DFT results

When InNb$_{2}$S$_{4}$ (space group R$\bar{3}$m) is calculated with r2SCAN+rVV10, the conventional cell volume (hexagonal axes, 21 atoms) is 418.1 Å³.
We ran r2SCAN+D3(BJ) on Sb2Se3 (space group C2/m) and found that its conventional cell volume (10 atoms) is 270.4 Å³.
When ClF$_{3}$Tc (space group P$\bar{4}$2$_{1}$m) is calculated with r2SCAN+rVV10, the conventional cell volume is 310.4 Å³ and the number of formula units Z is 4.
When BrClNa$_{2}$ (space group R$\bar{3}$m) is calculated with PET-OMAD-S (machine-learned potential), the conventional cell volume (hexagonal axes) is 288.8 Å³ and the number of atoms in the cell is 12.
When SSb$_{4}$Se (space group P$\bar{3}$m1) is calculated with optPBE-vdW, the conventional cell volume (12 atoms) is 347.0 Å³.
When PtSeI (space group Pmmn) is calculated with rev-vdW-DF2, the conventional cell volume is 161.1 Å³ and the number of formula units Z is 2.
We ran GGA-PBE on Be$_{3}$As$_{2}$ (beryllium arsenide) (space group P$\bar{4}$m2) and found that its conventional cell volume is 73.95 Å³ and its number of atoms in the cell is 5.
We ran optB88-vdW on AsC$_{2}$SbTi$_{4}$ (space group P$\bar{6}$m2) and found that its conventional cell volume is 114.6 Å³ and its number of formula units Z is 1.
When Sr-åkermanite (strontium magnesium disilicate) (space group P$\bar{4}$2$_{1}$m) is calculated with r²SCAN, the conventional cell volume (Z = 2) is 331.4 Å³.
When NbV$_{5}$ (space group C2/m) is calculated with r2SCAN+D3(BJ), the conventional cell volume is 165.5 Å³ and the number of formula units Z is 2.
We ran r²SCAN on F$_{6}$PtRe (space group C2/m) and found that its conventional cell volume is 230.7 Å³, its number of atoms in the cell is 16 and its volume per atom is 14.42 Å³.
We ran GGA-PBE on FePtAuNi (space group Pmmm) and found that its conventional cell volume (4 atoms) is 56.86 Å³ and its volume per atom is 14.21 Å³.